DFT results

CsNd2CuS4 [Cmcm, No. 63] was studied in r²SCAN+rVV10, where its electron effective mass equals 0.62 electron masses.